First-principles data

crystal & space group & system & theory & remark & result & expt. \\
\hline
Ni$_2$SbTe & P-3m1, trigonal & - & r2SCAN+rVV10 & - & perceptual lightness L* 77; color coordinate a* 6; CIELAB b* 5; CIELAB chroma 8 & - \\
Ca2PdZn & P21/m & - & r2SCAN & - & 46 component of the elastic stiffness tensor in Voigt notation -0.1 GPa & - \\
Ca$_3$Cu$_2$Al$_7$ & R-3m, rhombohedral & (01-12) slab, outermost layer 2 Al, subsurface Cu & r2SCAN & - & specific surface energy 1.07 J/m2 & - \\
K2TiSi6O15 & P21 & - & r2SCAN shifted to the HSE06 gap & - & RI (long-wavelength limit) 1.60; ion-clamped dielectric constant 2.57; real part of the complex refractive index at 589 nm 1.62; long-wavelength refractive-index anisotropy 0.025; optical anisotropy Δn (589 nm) 0.028; ν$_d$ 48 & K2TiSi6O15 (davanite, P-1): refractive index = 1.69 (at 589 nm, greatest principal value) \\
TaCu$_5$ & Cmmm, orthorhombic & - & r2SCAN & - & volume 12.7 A^3/atom & - \\
Nd$_2$Fe$_{12}$P$_7$ & P-6, hexagonal & - & r2SCAN & - & volume-normalised absorption cross-section of a small spherical particle in water over 400–700 nm 16 μm²/μm³; volume-normalised absorption cross-section of a small spherical particle in water over 700–1350 nm 4.9 μm²/μm³ & - \\
YNi$_2$Sn$_3$ & I4/mmm, tetragonal & - & r2SCAN & - & EFG tensor eigenvalue V$_{zz}$ for Y 0.58 ×10²¹ V/m²; EFG asymmetry (Y) 0.00 & - \\
ZnGa$_2$Te$_2$S$_2$ & P1, triclinic & - & r2SCAN and r2SCAN+rVV10 & signs depend on the cell's orientation & ionic contribution to the clamped EO tensor element r$_{52}$ 0.41 pm/V; ionic contribution to the clamped EO tensor element r$_{63}$ 0.26 pm/V; ionic contribution to the clamped EO tensor element r$_{41}$ 0.58 pm/V; ionic contribution to the clamped EO tensor element r$_{43}$ 0.58 pm/V; ionic contribution to the clamped EO tensor element r$_{32}$ 0.26 pm/V; ionic contribution to the clamped EO tensor element r$_{22}$ 0.49 pm/V & - \\
V$_6$GeP & Pm-3, cubic & - & r2SCAN & - & V–V nearest-neighbor distance 2.26 Å; first-neighbor distance r(V–P) 2.59 Å; first-neighbor distance r(V–Ge) 2.63 Å & - \\
Rb$_4$SrNp$_3$O$_{12}$ & Im-3m, cubic & 237Np Mössbauer parameters & r2SCAN & - & chemical isomer shift of neptunium with respect to NpAl$_2$ -58 mm/s & - \\
NbNi4Bi & P4/nmm & - & r2SCAN & - & bulk elastic modulus 72 GPa & - \\
CuPdF4 & P21/c & - & r2SCAN shifted to the HSE06 gap & - & refractive index at 589 nm for light polarized along c 1.86; refractive index n along [010] at λ = 589 nm 1.97; refractive index at 589 nm normal to the bc plane 2.08 & - \\
Pd$_5$Au$_2$Cu & I4/mmm, tetragonal & - & EAM (force field) & - & volume 15.0 A^3/atom & - \\
Ti5CoSn3 & P63/mcm & 119Sn Mössbauer spectrum & r2SCAN & - & Sn IS vs. CaSnO$_3$ or SnO$_2$ 1.70 mm/s; Mössbauer quadrupole splitting of tin 1.05 mm/s; EFG tensor eigenvalue V$_{zz}$ for Sn -11.9 ×10²¹ V/m²; EFG asymmetry (Sn) 0.62 & - \\
RuSiP$_3$O$_{11}$ & R-3c, rhombohedral & T = 300 K & r2SCAN & - & cutoff frequency for 50% of the phonon heat transport in 100 nm grains 67 1/cm; cutoff frequency for 90% of the phonon heat transport in 100 nm grains 215 1/cm & - \\
AuPaBr$_6$ & P-1, triclinic & - & r2SCAN+rVV10 & - & E$_{hull}$ 16 meV atom⁻¹; E$_{coh}$ 3.63 eV/atom; theoretical density 5.72 g/cm³; formation energy with SOC -1.184 eV/atom & - \\
Y$_2$Ni$_4$AuAs$_3$ & P-4m2, tetragonal & - & r2SCAN & - & imaginary part of the interband dielectric function at 3 eV 11; imaginary part of the interband dielectric function at 5 eV 8.2 & - \\
ZrP2S6 & P42/m & Cl on S's site, site 8k at 0.21 0.31 0.18 & r2SCAN with HSE06 band edges & - & number of unpaired electrons in the +1 charge state 0.00; number of unpaired electrons in the 0 charge state 1; number of unpaired electrons in the -1 charge state 0.00 & - \\
PrMnO$_3$ & Pnma, orthorhombic & - & r2SCAN & - & local magnetic moment on Mn excluding 4f moments 3.39 μ_B & - \\
ScTe & P6$_3$/mmc, hexagonal & - & PBEsol + spin-orbit coupling & - & intraband plasma frequency Ω$_p$ 2.2 eV; rms Fermi velocity 0.28 ×10⁶ m/s; electron–phonon coupling-weighted log-average phonon energy ħω_log 13 meV; Allen–Dynes root-mean-square phonon frequency ω$_2$ 18 meV; electron-phonon coupling constant λ times mean square phonon energy 89 meV²; phonon energy at which the cumulative electron-phonon coupling λ(ω) reaches half its total 14 meV & - \\
CdSn$_3$S$_4$ & R-3m, rhombohedral & fixed CdSn$_3$Se$_4$ cell & r2SCAN & - & calculated bandgap energy 0.40 eV & - \\
tetragonal CdCePd$_{6}$ & P4/mmm & - & r2SCAN & - & density of states at the Fermi energy 0.24 per eV per atom & - \\
Rb$_4$CuPu$_3$O$_{12}$ & P1, triclinic & - & r2SCAN+U & - & mean atoms-in-molecules (AIM) basin volume for Rb 23.0 Å^3; mean atoms-in-molecules (AIM) basin volume for Cu 16.2 Å^3; mean atoms-in-molecules (AIM) basin volume for Pu 13.8 Å^3; mean atoms-in-molecules (AIM) basin volume for O 14.9 Å^3 & - \\
Pt$_2$CdSi & Pmmn, orthorhombic & - & r2SCAN & - & energy width ΔE of the hyperbolic window 0.00 eV; ⟨ε$_2$^inter⟩ (800–2500 nm) 23 & - \\